Compound  Symmetry  Theory  Result
GaIn2N6Sc3  P31m  PBE  volume of the conventional unit cell 173.4 Å³; number of atoms in the cell 12
CdZn3Pb2O8  R-3m  PET-OMAD-S (machine-learned potential)  unit cell volume (hexagonal axes) 537.1 Å³; number of formula units Z 3
Ca3O3S4Ta2  P63  OFR2  unit-cell volume (Z = 2) 436.4 Å³
As2CePd2  P4/nmm  PBE  conventional cell volume 195.7 Å³; number of formula units Z 2; volume per atom 19.57 Å³